Q: What does AM05 give for hexagonal close-packed ruthenium metal?
A: The volume of the conventional unit cell (2 atoms) is 26.48 Å³.

Task: estimate the DFT-PBEsol result for AgTe2Zn in Fdd2.
Answer: volume of the conventional unit cell 922.2 Å³ and number of atoms in the cell 32

Task: estimate the BLYP result for CsSe2Y in P-3m1.
Answer: volume of the conventional unit cell 140.4 Å³ and number of atoms in the cell 4

Q: What does DFT-PBE give for As2GaIn in P3m1?
A: The volume of the conventional unit cell is 106.8 Å³ and the number of formula units Z is 1.

Task: estimate the DFT-r2SCAN result for Ge5Li3Mg in Amm2.
Answer: volume of the conventional unit cell (Z = 2) 302.0 Å³ and volume per atom 16.78 Å³

Q: What does DFT-PBEsol give for AuCuF6 in R-3?
A: The volume of the conventional unit cell (hexagonal axes) is 334.0 Å³, the number of atoms in the cell is 24 and the volume per atom is 13.92 Å³.

Q: What does r2SCANh give for AuGaO2 in P6_3/mmc?
A: The volume of the conventional unit cell (8 atoms) is 95.44 Å³.

Q: What does r2SCAN+rVV10 give for BAs in P63/mmc?
A: The volume of the conventional unit cell is 73.81 Å³ and the number of atoms in the cell is 4.

Q: What does DFT-HSE06 give for Sr6YRh(BO3)6 in R-3?
A: The volume of the conventional unit cell (hexagonal axes, 96 atoms) is 1187 Å³.

Q: What does DFT-PBEsol give for Ni4Ti in I4/m?
A: The volume of the conventional unit cell (10 atoms) is 111.7 Å³.

Q: What does DFT-r2SCAN give for Ge2Rh2Sm in I4/mmm?
A: The volume of the conventional unit cell is 177.5 Å³ and the number of formula units Z is 2.

Q: What does DFT-r2SCAN give for Bi2CoO6Rh in C2/m?
A: The volume of the conventional unit cell is 538.8 Å³ and the number of atoms in the cell is 40.

Task: estimate the vdW-DF result for CdSnO2 in P4mm.
Answer: volume of the conventional unit cell 80.66 Å³, number of atoms in the cell 4 and volume per atom 20.17 Å³

Task: estimate the DFT-PBE result for HfO6RuSr2 in P4/mmm.
Answer: volume of the conventional unit cell 132.8 Å³ and number of atoms in the cell 10

Task: estimate the SevenNet-0 (machine-learned potential) result for Ga4Mo3 in Immm.
Answer: volume of the conventional unit cell (14 atoms) 214.8 Å³

Task: estimate the r2SCAN+U result for CoAlIrO6 in P-31c.
Answer: volume of the conventional unit cell (18 atoms) 179.6 Å³ and volume per atom 9.980 Å³

Q: What does DFT-r2SCAN give for CuHfInS3 in P2_1/m?
A: The volume of the conventional unit cell (12 atoms) is 262.8 Å³ and the volume per atom is 21.90 Å³.

Q: What does HSEsol give for AlTi4N3 in P63/mmc?
A: The volume of the conventional unit cell is 173.8 Å³ and the number of formula units Z is 2.

Q: What does DFT-PBE give for BaBiCdF in P4/nmm?
A: The volume of the conventional unit cell (8 atoms) is 221.2 Å³.

Q: What does DFT-r2SCAN give for PdTlY in P-62m?
A: The volume of the conventional unit cell (9 atoms) is 199.3 Å³.

Q: What does DFT-r2SCAN give for Cu2SiSr in R-3m?
A: The volume of the conventional unit cell (hexagonal axes) is 234.5 Å³, the number of formula units Z is 3 and the volume per atom is 19.54 Å³.

Task: estimate the DFT (LDA) result for MnBr2 in C2/m.
Answer: volume of the conventional unit cell 146.7 Å³ and number of atoms in the cell 6

Task: estimate the DFT-HSE06 result for O6Sc3V in R3.
Answer: volume of the conventional unit cell (hexagonal axes, 30 atoms) 337.0 Å³

Task: estimate the HISS result for Rb3MnCl5 in I4/mcm.
Answer: volume of the conventional unit cell (36 atoms) 1145 Å³ and volume per atom 31.82 Å³